DFT results

With r2SCAN, we obtain for Ca2ScIrO6 (space group P21/c) an electrons per atom (filled shells, Sc 3d) of 1.3, a band centre from the Fermi level (filled shells, Sc 3d) of -4.13 eV, an electrons per atom (filled shells, Ir 5d) of 6.3, a band centre from the Fermi level (filled shells, Ir 5d) of -4.73 eV, an electrons per atom (filled shells, O 2p) of 5.1 and a band centre from the Fermi level (filled shells, O 2p) of -3.76 eV.
Calculations on (H3O)(HF)F (space group P21/c, no. 14) with r²SCAN+rVV10 yield an electrons per atom (filled shells, O 2p) of 4.9, a band centre from the valence band top (filled shells, O 2p) of -3.68 eV, an electrons per atom (filled shells, H 1s) of 0.3, a band centre from the valence band top (filled shells, H 1s) of -5.95 eV, an electrons per atom (filled shells, F 2p) of 5.6 and a band centre from the valence band top (filled shells, F 2p) of -1.28 eV.